| Crystal | Space group | Case | Method | Remark | Result |
|---|---|---|---|---|---|
| SrTi(PO4)2 | C2/c | (100) surface, ending in half a plane of Sr over O, from the bulk band edges | DFT-HSE06 | - | surface EA 1.16 eV |
| orthorhombic ordered Zr₀.₅Ti₀.₅GeO₄(100) | Cmm2, orthorhombic | 9.6 Å thick layer | DFT (LDA) | - | surface EA 6.54 eV |
| ZnSb2 | P21/c | (001) surface, 4.3 Å film | DFT-PBEsol | - | surface EA 4.44 eV |
| monoclinic C₆H₄Cl₃CsN₂O₃(010) | P2₁/m, monoclinic | outermost layer O, subsurface H, from the bulk band edges | r2SCAN+rVV10 | - | surface EA 2.22 eV |
| tetragonal lanthanum oxychloride(103) | - | outermost layer Cl, subsurface LaO, from the bulk band edges | DFT-HSE06 | - | surface EA 1.31 eV |
| tetragonal bismuth niobate (BiNbO₄) | I4₁/a, tetragonal | (101) surface, 9.6 Å thick layer | r2SCAN+rVV10 | - | surface EA 2.79 eV |
| germanium monoxide (GeO) | - | aluminum-on-germanium substitution in a sheet, 25% Al-doped | DFT-r2SCAN | doubtful | EA 3.08 eV |
| orthorhombic PdCa₂O₄(010) | Pbam, orthorhombic | outermost layer Ca, subsurface O, from the bulk band edges | DFT-HSE06 | - | surface EA 3.11 eV |
| ZrHf₂S₂Se₄ | - | neutral hafnium monovacancy in a sheet, supercell size: 27 atoms | DFT-PBEsol | doubtful: the cell, or its vacuum, may be too small for this result | EA 5.80 eV |
| monoclinic Ca₂TeO₅(100) | C2/c, monoclinic | outermost layer Ca, subsurface 2 O, from the bulk band edges | DFT-HSE06 | - | surface EA 0.93 eV |
| tetragonal Al₄MnZnSe₈(001) | P4̄, tetragonal | outermost layer a half-occupied layer of Al, subsurface 2 Se and ZnAl, from the bulk band edges | r2SCAN+rVV10 | - | surface EA 4.61 eV |
| Sn2SiGe3 | I-4m2 | (100) surface, 4.2 Å film, hydrogen-capped | DFT-r2SCAN | - | surface EA 3.48 eV |
| monoclinic ordered Ta₀.₅Nb₀.₅O₂(100) | C2/m, monoclinic | outermost layer O, subsurface Nb, from the bulk band edges | DFT-HSE06 | - | surface EA 3.70 eV |
| Li2CoGeS4 | Pc | (010) surface, ending in LiCoS2 over S, from the bulk band edges | DFT-HSE06 | - | surface EA 3.62 eV |
| tetragonal Sn₂PtRuNb₂(001) | I4̄2d, tetragonal | outermost layer RuPt, subsurface Nb₂Sn₂, from the bulk band edges | DFT-HSE06 | - | surface EA 3.61 eV |
| NaCoNi2O6 | C2/m | (010) surface, 12.5 Å film | LDA+U | - | surface EA 5.27 eV |
| monoclinic BaCF(111) | C2/m, monoclinic | outermost layer F, subsurface Ba, from the bulk band edges | DFT-r2SCAN | - | surface EA 1.33 eV |
| tetragonal AlGaSrTe₄(100) | P4/nbm, tetragonal | outermost layer 2 Te, subsurface SrGaAl, from the bulk band edges | DFT-HSE06 | - | surface EA 4.30 eV |
| rhombohedral Ni₅Ba₆O₁₅(101̄1) | R32, rhombohedral | outermost layer O, subsurface BaNi, from the bulk band edges | r2SCAN+U | - | surface EA 2.83 eV |
| Ag2GeSTe2 | Cmc21 | (100) surface, 6.5 Å film | DFT-HSE06 | - | surface EA 4.00 eV |
| monoclinic Ba₅Nb₂O₁₁(001) | C2/c, monoclinic | outermost layer a half-occupied layer of O, subsurface Ba, from the bulk band edges | DFT-HSE06 | - | surface EA -0.42 eV |
| NbOBr2 | P-1 | sheet, 2 layers | DFT-r2SCAN | - | surface EA 4.87 eV |
| Sr2Cu2HfS5 | C2/m | (10-1) surface, ending in Cu over S, from the bulk band edges | DFT-r2SCAN | - | surface EA 4.25 eV |
| triclinic Hg₂(H₄TeO₆)(H₆TeO₆)·2H₂O(1̄11) | P1̄, triclinic | outermost layer H, subsurface H, O and H₂O₂, from the bulk band edges | r2SCAN+rVV10 | - | surface EA 3.49 eV |
| monoclinic CaK₃HP₂O₈(100) | C2/m, monoclinic | outermost layer O, subsurface K, from the bulk band edges | DFT-HSE06 | - | surface EA 1.05 eV |
| orthorhombic TiGeO₄(110) | Cmmm, orthorhombic | outermost layer O, subsurface Ge, from the bulk band edges | DFT-HSE06 | - | surface EA 6.53 eV |
| ordered SnSe₀.₅Te₀.₅ | - | nanosheet, +2% equibiaxial in-plane strain | DFT (LDA) | - | EA 3.81 eV |
| orthorhombic chromium(II) oxide (CrO) | Cccm, orthorhombic | (110) surface, outermost layer a half-occupied layer of Cr, subsurface CrO₂, from the bulk band edges | DFT-HSE06 | - | surface EA 1.80 eV |
| rhombohedral silver triflate (AgCSO₃F₃) | R3̄, rhombohedral | (112̄0) surface, outermost layer a half-occupied layer of Ag₂C₂S₂, subsurface F, from the bulk band edges | DFT-HSE06 | - | surface EA 2.95 eV |
| clinopyroxene CaZnGe2O6 | C2/c | (110) surface, ending in O over ZnO, from the bulk band edges | DFT-r2SCAN | - | surface EA 4.32 eV |
| AgCuCdSiSe4 | I-4 | (103) surface, ending in Se over Si, from the bulk band edges | DFT-HSE06 | - | surface EA 4.47 eV |
| triclinic Sn₂CaO₅(001) | P1̄, triclinic | outermost layer O, subsurface Sn, from the bulk band edges | DFT-HSE06 | - | surface EA 5.23 eV |